compound; space group; case; method; remark; result
orthorhombic Y6Mg5Bi; Immm, #71; -; r2SCAN; -; calculated band gap with SOC 0.00 eV
tetragonal Pb3O4; P42/mbc, #135; cadmium at the lead position (Cd_Pb) (6-fold site), 1 out of 12; WC; doubtful; "net spin magnetization integrated over the cell 0.452 μ_B; highest spin moment of any atom 0.044 μ_B"
trigonal EuCd2P2; P-3m1, #164; -; r2SCAN; -; on-site magnetic moment m_Eu 6.83 μ_B
Ba2Ni2ClF7; P21/m; -; r2SCAN+U; -; magnetization M 0.0 μB/atom
K(110)/C-terminated W2C(110) interface; -; -; r2SCAN+rVV10; -; "interface separation energy 1.28 J m⁻²; min(W_sep, 2γ_metal) 0.265 J m⁻²; equilibrium contact angle 0 degrees; metal–substrate distance 1.90 Å"
Ba3AuGa; Fmmm; -; r2SCAN; -; "bandwidth of hyperbolic dispersion 0.00 eV; average imaginary part of the interband relative permittivity (800–2500 nm) 27"
P-6m2 TaN(10-10) on Immm LiC(101); -; -; r2SCAN+rVV10; -; "d_min (film–substrate) 2.37 Å; interface dipole potential step ΔV 0.05 eV"
monoclinic Sr2TaN3; C2/c, #15; strontium interstitial (Sr_i); r2SCAN with HSE06 band edges; further charges may be stable; "ZPL energy for hole capture by the +1 charge state 2.39 eV; structural relaxation energy after a defect of charge +1 captures a hole 0.87 eV; mean phonon energy of the q → q + 1 hole-capture transition with q = +1 45 meV; photoluminescence peak energy for radiative recombination of a valence-band hole with the defect in charge state +1 1.53 eV; PL band width W(300 K) for hole capture by the +1 state 0.55 eV"
α-ZnP2O6; C2/c; (100) surface, ending in 2 O over P and O, from the bulk band edges; r2SCAN; -; surface ionization potential (IP) 10.9 eV
EuTa2O6; P4/mmm; -; r2SCAN; -; "modulus of rigidity 96.6 GPa; Young modulus 253 GPa; Poisson's ratio ν 0.31; theoretical density 8.23 g cm⁻³; bulk modulus of elasticity 219 GPa; elastic anisotropy index Aᵁ 1.3"
tetragonal Ag4TiSe4; I-42m, #121; -; r2SCAN and r2SCAN+rVV10; -; "no 2.820; nc 2.764"
tetragonal Ti5VPt2; P-4m2, #115; -; r2SCAN; -; compression modulus 163 GPa
Ra3Fe2AmO9; P-3m1; -; r2SCAN+U; -; "E above hull 31 meV atom⁻¹; theoretical density 9.04 g cm⁻³; E_form (SOC) -2.507 eV per atom"
orthorhombic K2CoSiO4; Pca21, #29; -; r2SCAN+U; -; "electron m* (∥ a) 0.57 mₑ; electron effective mass along b 0.58 mₑ; electron effective mass along [001] 0.67 mₑ"
orthorhombic CdBe3Se4; Pmn21, #31; (210) slab; r2SCAN+rVV10; -; surface energy 0.5 J m⁻²
tetradymite-type Bi2Te2Se; -; uniaxial [1-100] strain of +3%; rVV10; -; V/N 34 Å3/atom